Simulation summary

crystal, symmetry, method, result
tantalum cobalt telluride TaCoTe2, No. 14, rVV10, unit cell volume 372.2 Å³; number of atoms in the cell 16
cesium lithium hydride CsLiH2, No. 123, r²SCAN, unit cell volume 81.36 Å³; number of atoms in the cell 4
Co2 O5 S1, No. 141, r²SCAN+U, unit cell volume 362.6 Å³; number of formula units Z 4; volume per atom 11.33 Å³
B1 P1 Si2, No. 122, AM05, unit cell volume 241.4 Å³; number of formula units Z 4
Ba2 Cu1 O6 Te1, No. 12, r²SCAN+U, unit cell volume (40 atoms) 569.2 Å³
cesium yttrium fluoride CsYF4, No. 63, r²SCAN, unit cell volume (24 atoms) 528.7 Å³
LaAu2ZnPb intermetallic, No. 129, r²SCAN, unit cell volume 237.5 Å³; number of formula units Z 2
Ti3NbCu2Al6 intermetallic, No. 160, r²SCAN, "unit cell volume (hexagonal axes, 36 atoms) 541.6 Å³"
C7H10O5, No. 4, PET-OMAD-S+D3(BJ) (machine-learned potential), unit cell volume (Z = 2) 382.6 Å³; volume per atom 8.694 Å³
Bi2 Pb3 Po2 S4, No. 166, r²SCAN+rVV10, unit cell volume (hexagonal axes) 965.2 Å³; number of formula units Z 3
LuMg3 intermetallic, No. 129, r²SCAN, unit cell volume 192.9 Å³; number of atoms in the cell 8; volume per atom 24.11 Å³
URu2Si2, I4/mmm, PBEsol, unit cell volume (Z = 2) 159.3 Å³; volume per atom 15.93 Å³
Pt16BiSb, C2/m, GFN1-xTB (tight binding), unit cell volume 611.7 Å³; number of formula units Z 2; volume per atom 16.99 Å³
manganese rhodium boride Mn2RhB2, No. 65, HSE06, unit cell volume 106.0 Å³; number of formula units Z 2
Bi1 Pb1 Po1, No. 129, r²SCAN, unit cell volume (6 atoms) 213.4 Å³; volume per atom 35.57 Å³
As1 Si1 Ta1, No. 129, r²SCAN, unit cell volume (6 atoms) 96.48 Å³
TaPd intermetallic, No. 123, r²SCAN+SOC, unit cell volume (Z = 1) 32.08 Å³; volume per atom 16.04 Å³
rubidium potassium phosphide RbK2P, No. 225, PET-MAD-S 1.6 (machine-learned potential), unit cell volume (Z = 4) 509.6 Å³; volume per atom 31.85 Å³
C14H24Pb2, No. 12, PET-MAD-S 1.6+D3(BJ) (machine-learned potential), unit cell volume (Z = 2) 891.1 Å³; volume per atom 11.14 Å³
zinc iridium fluoride ZnIrF6, No. 148, r²SCAN, "unit cell volume (hexagonal axes, Z = 3) 298.1 Å³"
Pt2Pd2Zn intermetallic, No. 71, HSE12, unit cell volume 147.4 Å³; number of atoms in the cell 10
CsO4Br, I41/amd, PBEsol, unit cell volume (Z = 4) 480.5 Å³; volume per atom 20.02 Å³
Cd15 Mg8 O32 Pd1 Zn8, No. 12, r²SCANh, unit cell volume (128 atoms) 1428 Å³
KH, Fm-3m, PBEsol, unit cell volume 176.0 Å³; number of atoms in the cell 8